DFT results

compound & symmetry & theory & coefficient of the T-linear term in the electronic heat capacity [mJ/(mol K²)] & expt. \\
\hline
ScTi$_2$PdN & I4/mcm & PBEsol+DMFT & 6.915 & - \\
TiC & P6$_3$/mmc & PBEsol+DMFT & 1.376 & TiC (B1 (NaCl type), Fm-3m): Sommerfeld coefficient = 0.51 mJ/(mol K²) \\
Rh$_2$Al$_2$Sn & P-3m1 & PBEsol+DMFT & 5.200 & - \\
Ta$_3$MoC$_4$ & Pm-3m & PBEsol+DMFT & 8.552 & - \\